Simulation summary

Within r2SCAN, Bi1 In1 Ir1 O6 (P-31c, No. 163) (temp. 600 K) is found to have a κ_lat (a axis) of 1.2 W/mK, a b-axis lattice thermal conductivity of 1.2 W/mK and a lattice thermal conductivity along the c axis of 1.2 W/mK.

Within PET-OMat-S (machine-learned potential), As1 Au5 Ni1 (P4/mmm, No. 123) is found to have a single-crystal elastic constant C44 of 24.09 GPa, a Voigt-Reuss-Hill Poisson ratio ν_VRH of 0.413, a polycrystalline longitudinal elastic wave velocity vl of 3.101 km s⁻¹, a polycrystalline transverse sound velocity of 1.192 km s⁻¹ and a Debye temperature (elastic) of 153.0 K.

Br vacancy in KInBr3 (P-3) (site 6g at 0.09 0.39 0.12, in the growth that favours it most) was studied in r2SCAN+rVV10 with HSE06 band edges, where its charge-state +1 formation energy (EF at the VB maximum) equals -1.30 eV, its charge-state 0 formation energy (EF at the VB maximum) equals 1.17 eV and its charge-state -1 formation energy (EF at the VB maximum) equals 3.38 eV.

Within r2SCAN, Al5 Ba2 Ca3 Sn1 (P-6m2, No. 187) is found to have a C11 of 77.5 GPa, a C12 of 27.2 GPa, a C13 of 20.9 GPa, a C33 of 63.0 GPa and a C44 of 28.7 GPa.

Within r2SCAN, Nb2Co2Pd (P4/mbm) (remark: metallic, and in good metals electrons carry most of the heat) is found to have a bulk-to-shear modulus ratio of 2.09, a longitudinal sound velocity of 5.83 km s⁻¹, a transverse elastic wave velocity vt of 3.15 km s⁻¹, a Debye-averaged speed of sound of 3.52 km s⁻¹, a characteristic Debye temperature Θ of 432 K and a κ_min of 1.1 W/mK.

Within r2SCAN+rVV10, glassy Si49C23N19H9 (density 2.643 g/cm³) (remark: a learned potential made the glass) is found to have a cv (harmonic, 100 K) of 0.182 J g⁻¹ K⁻¹, a cv (harmonic, 150 K) of 0.352 J g⁻¹ K⁻¹, a cv (harmonic, 200 K) of 0.510 J g⁻¹ K⁻¹, a cv (harmonic, 250 K) of 0.645 J g⁻¹ K⁻¹, a cv (harmonic, 300 K) of 0.755 J g⁻¹ K⁻¹ and a cv (harmonic, 400 K) of 0.914 J g⁻¹ K⁻¹.

Si replacing In next to Ge replacing In in cubic In2O3 was studied in HSE06, where its binding energy Eb ((Ge_In-Si_In)⁺² formed from Ge_In⁺¹ + Si_In⁺¹, energy released on pairing) equals -0.01 eV.

Fm-3m YP(100) on Pc Ag2ZnSiS4(010) was studied in r2SCAN+rVV10, where its d_min (film–substrate) equals 2.34 Å and its dipole-induced potential shift at the interface equals -1.07 eV.